MgLa2Al (P4/mmm, no. 123)
functional: HISS
volume of the unit cell: 118.8 Å³
number of formula units Z: 1
volume per atom: 29.71 Å³

Al4Sn (I4/m)
functional: MACE-MPA-0 (machine-learned potential)
volume of the unit cell (10 atoms): 184.4 Å³
volume per atom: 18.44 Å³

CGeSi14 (P-42m, no. 111)
functional: MACE-MPA-0 (machine-learned potential)
volume of the unit cell: 305.3 Å³
number of formula units Z: 1

Pb4As2S5Te2 (R-3m, no. 166)
functional: r²SCAN+rVV10
volume of the unit cell (hexagonal axes): 1015 Å³
number of formula units Z: 3
volume per atom: 26.03 Å³

elpasolite K2NaAlH6
functional: HSE06+D3
volume of the unit cell: 487.6 Å³
number of formula units Z: 4
volume per atom: 12.19 Å³

WAg (Cmmm)
functional: TPSS
volume of the unit cell (4 atoms): 65.91 Å³
volume per atom: 16.48 Å³

CrRh2Sn (I4/mmm, no. 139)
functional: HSE03
volume of the unit cell: 121.3 Å³
number of atoms in the cell: 8

Nb2WMoO8 (Pmmm, no. 47)
functional: DFT-PBE
volume of the unit cell: 139.8 Å³
number of atoms in the cell: 12

PbHgZn2Se4 (P3m1, no. 156)
functional: MACE-MPA-0 (machine-learned potential)
volume of the unit cell (Z = 1): 231.8 Å³

cesium tetrafluoroargentate(III) (CsAgF4) (I4/mcm, no. 140)
functional: r²SCAN+rVV10
volume of the unit cell: 468.0 Å³
number of formula units Z: 4

Mn4Pt15Zn (P4/mmm, no. 123)
functional: DFT-r2SCAN
volume of the unit cell (Z = 1): 298.0 Å³

CsCl-type ZrRu
functional: DFT-r2SCAN
volume of the unit cell: 34.66 Å³
number of formula units Z: 1

HfZr2N3 (P-3m1, no. 164)
functional: DFT-r2SCAN
volume of the unit cell: 71.34 Å³
number of atoms in the cell: 6

Heusler Pd2HfIn
functional: PET-MAD (a learned potential that was trained on r²SCAN), at its own relaxed structure and not DFT's
volume of the unit cell: 280.2 Å³
number of formula units Z: 4

molybdenum sulfide selenide (MoSeS) (R-3m, no. 166)
functional: r²SCAN+D4
volume of the unit cell (hexagonal axes, Z = 12): 700.6 Å³

SbSO (I4/mmm)
functional: DFT-PBEsol
volume of the unit cell (Z = 4): 204.4 Å³